DFT results

Formula & Symmetry & Case & experimental value & Functional & Remark & Result \\
\hline
teepleite (Na2[B(OH)4]Cl) & - & - & - & r2SCAN & - & C11 64.3 GPa; C12 20.7 GPa; C13 24.9 GPa; C33 64.1 GPa; C44 26.7 GPa; C66 20.2 GPa \\
Li5CuTe3 & C2/c & - & - & r2SCAN & - & distance between the nearest copper and tellurium atoms 2.69 Å; distance between the nearest lithium and tellurium atoms 2.74 Å \\
Tl(0001)/scheelite-type CaWO4(112) interface & - & - & - & r²SCAN+rVV10 with HSE06 band edges & - & Schottky barrier Φ_n 0.93 eV \\
KAc5Se8 & I-4 & - & - & r²SCAN+rVV10 & - & cell volume per atom 29.5 Å3/atom \\
La3NiPt8 & Cm & - & - & r2SCAN & - & E_f -0.92 eV atom⁻¹ \\
HgTe & F-43m & -3% biaxial strain in the (110) plane, other dimensions held & unstrained HgTe (zincblende, F-43m): band gap = 0.0 eV (298 K, zero-gap, direct) & LDA & - & calculated band gap E_g 0.00 eV \\
non-crystalline HfSiON (27.7 at.% Hf, 10.8 at.% Si, 30.8 at.% O and 30.8 at.% N) & - & - & - & r²SCAN+rVV10 & a learned potential made the glass & density d 8.16 g/cm^3 \\
Ti3NiRh2Ga3 & P-62m & - & - & r2SCAN & - & per-atom electron population of the occupied Ga(4s) states 1.2; mean energy of the filled gallium 4s states measured from the Fermi level -7.03 eV; per-atom electron population of the occupied Ga(4p) states 2.5; mean energy of the filled gallium 4p states measured from the Fermi level -3.21 eV \\